Simulation summary

Calculations on Na5SbSn (R3m) with DFT-r2SCAN yield a crystal density of 3.16 g cm⁻³, a cohesive energy Ec of 1.92 eV per atom and a density of states at the Fermi level of 0.313 per eV per atom. Calculations on BeCu (Cmcm) with DFT-r2SCAN yield a crystal density of 6.24 g cm⁻³, a cohesive energy Ec of 3.91 eV per atom and a density of states at the Fermi level of 0.235 per eV per atom.